First-principles data

HgP₂ [#160] | r²SCAN + SOC (remark: The undoped crystal's own electrons and holes change the coefficient by 10 μV/K or more up to 10¹⁸ per cm³ at 600 K and up to 10¹⁹ at 900 K, and the second set's often at heavier doping and lower temperature too. Those values, of which some even have their sign reversed, hang on the gap, and on giving electrons and holes the same relaxation time. r2SCAN usually makes a gap too narrow. HSE06 gives these bands a gap of 0.66 eV) | undoped Seebeck coefficient with scattering by density of states (600 K) -522 μV/K | undoped Seebeck coefficient with scattering by density of states (900 K) -334 μV/K
Mo2Cr3C2 [C2/m], -1.2% uniaxial strain along [100] | PBEsol (remark: doubtful: the average over energy may be far from the value at the Fermi level itself, and can even change the other way) | density of states within about 0.2 eV of the Fermi level 0.696 states/eV per atom
Ba2HfOS3 [Immm] | r2SCAN | hole mass (along a) 0.43 m_e | hole mass (along b) 1.2 m_e | hole mass (along c) 2.5 m_e
C2/m Ta2Te3(20-1) on I41/amd TiO2(112) | r²SCAN+rVV10 | shortest distance across 3.17 Å | interface dipole -0.65 eV
Cr₃V₁₃ [#38] | r2SCAN | states at the Fermi level 1.13 per eV per atom
Ag₅RhSc₆ [#65] | r2SCAN | electrons per atom (filled shells, Sc 3d) 1.8 | band centre from the Fermi level (filled shells, Sc 3d) -1.87 eV | electrons per atom (filled shells, Rh 4d) 8.4 | band centre from the Fermi level (filled shells, Rh 4d) -2.67 eV | electrons per atom (filled shells, Ag 4d) 9.7 | band centre from the Fermi level (filled shells, Ag 4d) -5.39 eV
ScAs₃Te₆ [#160] | HSE06+D3(BJ) | theoretical smallest direct gap 0.665 eV | hole mass (harmonic mean over directions) 0.235 m_e | shear modulus (Hill average) 34.64 GPa | Young's modulus (Hill average) 84.62 GPa | elastic constant C11 106.3 GPa | elastic constant C12 25.22 GPa
MoZr₆Sb₂ [#189] | r2SCAN | bulk modulus 116 GPa
Nb₂CrBa₃O₉ [#164] | r²SCAN+U (remark: may be too low, without LO-TO splitting) | highest phonon frequency 731 cm-1
Ca2TaWN5 [Cmc21] | r2SCAN (remark: signs depend on the cell's orientation) | Pockels coefficient (r33) -3.53 pm/V | Pockels coefficient (r51) 3.30 pm/V | Pockels coefficient (r23) -2.92 pm/V | Pockels coefficient (r42) 1.16 pm/V | Pockels coefficient (r13) -0.57 pm/V
SrCaBN2F [Pnma] | r2SCAN | density 3.47 g/cm³ | energy above competing phases 0 meV/atom | cohesive energy 5.49 eV/atom
4H SiC(101̄0) grown on rhombohedral CuGaO₂(112̄0) | r²SCAN+rVV10 with HSE06 band edges | valence offset (film less substrate) -0.367 eV | conduction offset (film less substrate) 0.334 eV
AlVW2O8 [P2/c] | r²SCAN+U | log moment slope with log volume 0.33 | hydrostatic bulk modulus 230 GPa
C14H12N2O4 [P-1], +0.8% biaxial strain in the (001) plane | r²SCAN+D3(BJ) | theoretical smallest direct gap 3.126 eV
BeLi₂Si₅ [#19], temperature: 300 | Boltzmann equation in PET-MAD, on a structure that the potential relaxed and DFT didn't | share of the lattice thermal conductivity that is tunnelling between modes at 300 K by the Boltzmann equation in a learned potential 30.53 % | share of the heat-carrying phonons' scattering that is by four-phonon collisions at 300 K by the Boltzmann equation in a learned potential 13.9 % | free path beyond which half of the heat is carried at 300 K by the Boltzmann equation in a learned potential 3.6 nm | lattice thermal conductivity along a at 300 K by the Boltzmann equation in a learned potential 1.45 W/(m K) | lattice thermal conductivity along b at 300 K by the Boltzmann equation in a learned potential 1.50 W/(m K) | lattice thermal conductivity along c at 300 K by the Boltzmann equation in a learned potential 1.17 W/(m K)
GaN (gallium mononitride), pair made of the nitrogen self-interstitial and a hydrogen interstitial | HSE06 | transition level above valence band (+2/+1) 0.08 eV | transition level below conduction band (+2/+1) 3.12 eV | transition level above valence band (+1/0) 1.72 eV | transition level below conduction band (+1/0) 1.48 eV
Pd5Cu3 [Cmmm] | r2SCAN | resistivity times mean free path along worst axis 8.77 ×10⁻¹⁶ Ω m²
GeH₂At₂ [#12] | r²SCAN+rVV10 | mean electron effective mass 0.25 electron masses
NiAg₂Cl₄ [#65] | r²SCAN+U | electron density of states mass 10 m_e | effective density of conduction states at 300 K 8.1e+20 per cm³ | distance to the next conduction band of its spin 0.00 eV | hole mass 0.79 m_e | hole density of states mass 1.8 m_e | effective density of valence states at 300 K 5.9e+19 per cm³
ZnCaBaP₂ [#36], zinc vacancy | HSE06 | transition level above valence band (+4/-2) 0.21 eV | transition level below conduction band (+4/-2) 0.99 eV
C8H20AlN3 [P-1] | r²SCAN+rVV10 | energy above hull 210 meV/atom | cohesive energy 4.08 eV/atom | density 1.20 g/cm³
BaIn₂P₄O₁₄ [#15] | r2SCAN | hydrostatic bulk modulus 55.0 GPa
Pt₄ZrHf₂Sb₄ [#121], holes | HSE06 + SOC | highest power factor over relaxation time (300 K) 13 ×10¹⁰ W/(m K² s) | highest power factor over relaxation time (600 K) 33 ×10¹⁰ W/(m K² s) | highest power factor over relaxation time (900 K) 49 ×10¹⁰ W/(m K² s)
SnY₃Se₆ [#36] | r²SCAN+rVV10 | electrons per atom (filled shells, Y 4d) 1.8 | electrons per atom (filled shells, Sn 5s) 1.6 | band centre from the Fermi level (filled shells, Sn 5s) -6.98 eV | electrons per atom (filled shells, Sn 5p) 1.9 | electrons per atom (filled shells, Se 4p) 4.6 | band centre from the Fermi level (filled shells, Se 4p) -2.84 eV